La2Ti2O7 in C2/m by MACE-MPA-0+D3(BJ) (machine-learned potential) => cell volume V 364.7 Å³, number of atoms in the cell 22
Cs2Te3 in #36 by r2SCAN+rVV10 => unit-cell volume (20 atoms) 892.0 Å³
TaPt2Al in #123 by LDA => unit cell volume (4 atoms) 58.87 Å³
Sn2GeSi in #156 by GFN1-xTB (tight binding) => unit cell volume 110.6 Å³, number of formula units Z 1